DFT results

crystal & symmetry & method & result \\
\hline
Ca$_2$Ni$_3$CuGaSi & P3m1 & PBEsol & unit cell volume 137.4 Å³; number of atoms in the cell 8; volume per atom 17.18 Å³ \\
LuMoO3 & P6322 & r²SCAN & unit cell volume (10 atoms) 129.4 Å³ \\
TiGeO$_4$ & Cmmm & PBE & unit cell volume 123.3 Å³; number of formula units Z 2; volume per atom 10.28 Å³ \\
In$_4$GaNSb$_4$ & R3m & r²SCAN & unit cell volume (hexagonal axes) 893.6 Å³; number of formula units Z 3 \\
In2Ge2S3 & P-3m1 & r2SCAN+rVV10 & unit cell volume 170.9 Å³; number of atoms in the cell 7 \\
triclinic SeSO4Cl2 & P1 & rev-vdW-DF2 & unit cell volume (Z = 1) 168.2 Å³ \\
CsNa5As2 & P3m1 & r²SCAN & unit cell volume 245.0 Å³; number of formula units Z 1 \\
Cu2VN2Br & P-6m2 & LDA & unit cell volume 68.69 Å³; number of formula units Z 1 \\
CdHg$_6$SeS$_6$ & Imm2 & r²SCAN & unit cell volume 739.6 Å³; number of atoms in the cell 28; volume per atom 26.42 Å³ \\
LuPd$_2$Cu & Pnma & r²SCAN & unit cell volume 267.8 Å³; number of formula units Z 4 \\
SnCl$_4$ & I4/mmm & LDA & unit cell volume 246.3 Å³; number of atoms in the cell 10; volume per atom 24.63 Å³ \\
Sc2Si & Pnma & r²SCAN & unit cell volume (Z = 4) 245.4 Å³; volume per atom 20.45 Å³ \\
GaBSb$_2$ & P$\bar{4}$m2 & PET-OMat-S (machine-learned potential) & unit cell volume (Z = 1) 95.38 Å³ \\
VFeIr2 & Pmmm & PBEsol & unit cell volume (Z = 1) 52.00 Å³ \\
ScAg$_2$Mg & Fm$\bar{3}$m & revTPSS & unit cell volume 297.6 Å³; number of atoms in the cell 16; volume per atom 18.60 Å³ \\
In$_2$Ga$_2$PAs$_3$ & P3m1 & r2SCAN+rVV10+SOC & unit cell volume 196.9 Å³; number of formula units Z 1 \\
PbO & Pnma & vdW-DF & unit cell volume 172.6 Å³; number of atoms in the cell 8; volume per atom 21.58 Å³ \\
HfMo$_5$ & P4/mmm & r²SCAN & unit cell volume (Z = 1) 98.51 Å³ \\
Pb(BF$_4$)$_2$ & C2/m & r²SCAN & unit cell volume 258.3 Å³; number of formula units Z 2 \\
LiF$_2$H & R$\bar{3}$m & SevenNet-l3i5 (machine-learned potential) & unit cell volume (hexagonal axes) 106.8 Å³; number of formula units Z 3 \\
TlSe$_2$ & I$\bar{4}$2d & r2SCAN+rVV10 & unit cell volume 1461 Å³; number of formula units Z 16; volume per atom 30.43 Å³ \\
PdCuP & P$\bar{6}$2m & PET-OMat-S (machine-learned potential) & unit cell volume 123.5 Å³; number of atoms in the cell 9 \\
Co$_2$PdSn$_4$ & R$\bar{3}$m & HSE06 & unit cell volume (hexagonal axes, Z = 3) 389.9 Å³; volume per atom 18.57 Å³ \\
Ba$_4$CoCuO$_6$ & C2/m & PET-OMat-S (machine-learned potential) & unit cell volume 436.3 Å³; number of formula units Z 2 \\
BaPbBr$_3$Cl & P2$_1$/m & r²SCAN & unit cell volume 373.7 Å³; number of formula units Z 2 \\
SnGe$_2$SSe$_2$ & Imm2 & MACE-MPA-0 (machine-learned potential) & unit cell volume 291.5 Å³; number of formula units Z 2 \\
TaNbS$_3$Se & P3m1 & PBE+D3(BJ) & unit cell volume (6 atoms) 116.7 Å³ \\
IrRhPt$_{10}$ & I4/mmm & MACE-MPA-0 (machine-learned potential) & unit cell volume (24 atoms) 370.6 Å³; volume per atom 15.44 Å³ \\
SnSi$_7$Ge$_8$ & P$\bar{4}$m2 & PBEsol & unit cell volume 355.6 Å³; number of formula units Z 1; volume per atom 22.22 Å³ \\
BaAuBiSe$_3$ & P2$_1$/m & PET-OMAD-S (machine-learned potential) & unit cell volume (12 atoms) 343.0 Å³ \\
tetragonal zircon BiVO$_4$ & - & rev-vdW-DF2 & unit cell volume 348.0 Å³; number of atoms in the cell 24; volume per atom 14.50 Å³ \\
Rb$_2$CrF$_6$ & Fm$\bar{3}$m & LAK & unit cell volume (Z = 4) 589.2 Å³ \\